First-principles data

[DFT-r2SCAN] Ti₃Si in P4₂/n: magnetic moment per formula unit = 0.00 μB
[DFT-PBEsol] MnFe11Co4Pd2Ni2 in I4mm (remark: another spin order may be lower): magnetic moment per formula unit = 39.29 μB
[DFT-r2SCAN] KMgBe₃F₉ in R3: magnetic moment per formula unit = 0.00 μB
[r2SCAN+rVV10] SbP₂Se₃Cl₃ in P31m: magnetic moment per formula unit = 0.00 μB